DFT results

r2SCAN+rVV10 run on orthorhombic K2PdTeSe (Imm2) finished: occupation n_5p per Te atom = 4.7, band center ε_5p − E_VBM of occupied Te states = -1.97 eV, occupation n_4p per Se atom = 4.9, band center ε_4p − E_VBM of occupied Se states = -1.98 eV
a dielectric-dependent hybrid+SOC run on β-AlIn0.25Ga0.75O3/β-Ga2O3 interface on a (−201) β-Ga2O3 substrate finished: conduction band lineup (second layer measured from the first layer) = -0.657 eV, calculated band gap E_g of the first layer = 5.746 eV, calculated band gap E_g of the second layer = 5.050 eV